Computed values

[DFT (r2SCAN)] Mg30CdZnO32 [P4/mmm]: root-mean-square displacement of Mg along one axis at 0 K = 0.047 Å, root-mean-square displacement of Cd along one axis at 0 K = 0.032 Å, root-mean-square displacement of Zn along one axis at 0 K = 0.039 Å, root-mean-square displacement of O along one axis at 0 K = 0.051 Å
[r2SCAN+U+rVV10] Na3MnBr6 [#15]: hole effective density of states (Nv) at 300 K = 1.5e+20 cm⁻³, E(VB) − E(VB−1) in the spin channel of the valence-band maximum = 0.00 eV, magnitude of the VBM offset between spin channels = 0.59 eV
[r2SCAN+rVV10] W2GeSi3 [C2]: DOS near E_F (about ±0.2 eV) = 0.302 states/eV per atom
[r2SCAN+U] TlTiF4 [#15]: E above hull = 0.0 meV/atom, density = 5.85 g/cm³, formation energy per atom including spin-orbit coupling = -3.122 eV atom⁻¹
[DFT (r2SCAN)] La2ZrRh4Sb3 [#115]: elastic stiffness C11 = 155 GPa, elastic stiffness C12 = 66.1 GPa, elastic stiffness C13 = 112 GPa, elastic stiffness C33 = 158 GPa, elastic stiffness C44 = 25.8 GPa, elastic stiffness C66 = 40.1 GPa
[DFT-PBEsol] CoNi2Pd [P4/mmm], +1% biaxial strain in the (001) plane: net spin moment = 0.83 μB/atom
[DFT-PBEsol] ScGaN2 [R3m]: lowest optical phonon frequency at Γ (imaginary shown as negative) = 73.47 cm^-1, mean clamped-ion dielectric constant = 6.671, mean long-wavelength refractive index = 2.583, birefringence (n_e − n_o) = -0.070
[DFT-PBEsol] HfZrGeN [#187]: lowest optical phonon frequency at Γ (imaginary shown as negative) = 70.41 cm^-1, ρ_ab (phonon-limited, 300 K) = 14.37 micro-ohm cm, phonon-limited resistivity along the c axis at 300 K = 37.20 micro-ohm cm, total EPC strength λ = 0.501, electron MFP at 300 K = 6.414 nm
[r2SCAN+rVV10] BaMgBiF [#129]: phonon cut-off frequency ν_max = 300 cm^-1, maximum ω_LO(Γ) = 300 cm^-1, average phonon wavenumber = 146 cm^-1, Debye temperature from the mean lattice vibrational frequency = 281 K, largest phonon DOS gap = 39 cm^-1, ZPE = 27.2 meV/atom
[DFT-PBEsol] Sr4Rh2Au2CN [#139]: average volume per atom = 21.7 Å³/atom
[hybrid DFT (HSE06)] KMn(HCO2)3 [C2/c]: magnitude of the largest Mn magnetic moment within atomic spheres = 4.30 Bohr magnetons
[DFT (r2SCAN)] Ba2PmSbO6 [#225]: d_NN(Sb–O) = 1.99 Å, d_NN(Pm–O) = 2.29 Å, d_NN(Ba–O) = 3.03 Å
[HSE06, on the structure from r2SCAN+U, of the electrons alone, at long wavelengths] spinel MnFe2O4: optical birefringence = 0.000, refractive index n = 2.308; vs expt.: refractive index 2.3 (jacobsite, at 589 nm)
[r2SCAN-L] GeSe2 [R-3m]: DOS near E_F (about ±0.2 eV) = 0.466 states/eV per atom, average Fermi velocity = 3.808 10⁵ m/s
[DFT (r2SCAN)] zinc-blende CdS [#216], strained +3% in shear between [110] and [001]: mean distance to the closest neighbouring atom = 2.544 Å, shortest Cd–neighbor distance in the first coordination shell = 2.544 Å, largest Cd–ligand distance in the first coordination shell = 2.552 Å
[DFT (r2SCAN)] La2Mg4RhAg [Amm2]: rigidity modulus = 23.7 GPa, modulus of elasticity in tension = 61.2 GPa, Poisson's ratio = 0.29, density = 5.01 g/cm³, bulk modulus (K) = 48.8 GPa, universal anisotropy index A^U = 1.2
[DFT (r2SCAN)] Mo4ZnAlC2 [#187]: 4d-projected electron count per Mo site in the occupied bands = 5.2, normalized first moment of the occupied Mo 4d projected density of states about E_F = -3.38 eV, 3d-projected electron count per Zn site in the occupied bands = 9.9, normalized first moment of the occupied Zn 3d projected density of states about E_F = -7.03 eV, 3p-projected electron count per Al site in the occupied bands = 2.1, normalized first moment of the occupied Al 3p projected density of states about E_F = -3.68 eV
[r2SCAN+rVV10] Li2AgScI6 [#146]: E above hull = 16 meV/atom, energy of cohesion = 3.09 eV atom⁻¹, density = 4.88 g/cm³, formation energy per atom including spin-orbit coupling = -1.142 eV atom⁻¹
[DFT (r2SCAN)] Chevrel-phase YMo6S8 [#148]: rms Fermi velocity = 2.05 10⁵ m/s, plasma energy along the a direction = 1.04 eV, ω_p,b = 1.04 eV, intraband plasma frequency for c-axis polarisation = 2.11 eV
[DFT (r2SCAN)] Lu6Ge4O17(10-1) surface [#13], terminated by O over Ge and Lu, from the bulk band edges: surface electron affinity = 2.89 eV
[DFT (r2SCAN)] Ga7Al3 [C2/m]: elastic stiffness C44 = 16.4 GPa, elastic stiffness C55 = 12.3 GPa, elastic stiffness C66 = 7.1 GPa, elastic stiffness C15 = 5.1 GPa, elastic stiffness C25 = -3.3 GPa, elastic stiffness C35 = 6.6 GPa
[DFT (r2SCAN)] MgPd14Au [Amm2]: average volume per atom = 15.2 Å³/atom
[DFT (r2SCAN)] ZrO2 [#62], 300 K: wavenumber below which vibrational modes carry 50% of the heat current = 81 cm^-1, wavenumber below which vibrational modes carry 90% of the heat current = 232 cm^-1
[DFT (r2SCAN)] Ba2Pd6SnP [#166]: ħω_p (intraband, unscreened) = 2.86 eV, lowest principal unscreened plasma frequency = 2.20 eV, position of the lowest plasmon resonance = 10.41 eV, fraction of incident sunlight absorbed by an opaque specimen = 49 %, fraction of daylight transmitted by a 10-nm-thick film = 30 %, hyperbolic bandwidth = 0.00 eV
[r2SCAN+rVV10] Bi2O2S(021)/CaMg2Sb2(0001) stack: work of separation = 0.956 J/m2, closest atomic contact across the interface = 1.92 Å
[MACE-MPA-0 (machine-learned potential)] CoNi3Ag2 [#10]: average volume per atom = 13.4 Å³/atom
[r2SCAN+rVV10] In5Bi2Te [I4/mcm], (301) surface: E_surf = 0.46 J/m2
[DFT (r2SCAN)] Sc4GaAlO [#63]: principal EFG component V_zz at the Ga site = -1.82 ×10²¹ V/m², Ga-site field-gradient asymmetry parameter = 0.01, absolute value of the nuclear quadrupole coupling constant of gallium = 7.53 MHz, maximum gallium nuclear quadrupole resonance (NQR) frequency = 3.77 MHz, principal EFG component V_zz at the Al site = -0.47 ×10²¹ V/m², Al-site field-gradient asymmetry parameter = 0.04
[r2SCAN+rVV10] amorphous (SnO2)0.76(ZnO)0.24 (remark: a learned potential made the glass): harmonic specific heat at 100 K = 0.167 kJ/(kg K), harmonic specific heat at 150 K = 0.248 kJ/(kg K), harmonic specific heat at 200 K = 0.311 kJ/(kg K), harmonic specific heat at 250 K = 0.357 kJ/(kg K), harmonic specific heat at 300 K = 0.392 kJ/(kg K), harmonic specific heat at 400 K = 0.435 kJ/(kg K)
[DFT (r2SCAN)] interface between CoSi and Si(111), with segregated O: interface energy E_int = 0.23 J/m2
[r2SCAN+SOC] Fr2LiMnH6 [#164]: magnetocrystalline anisotropy constant = -0.12 MJ/m³, E_MAE = -0.13 meV per magnetic atom
[DFT (r2SCAN)] Rh8In [#139]: saturation magnetization = 0.31 T, spin polarization P at the Fermi energy = -5 %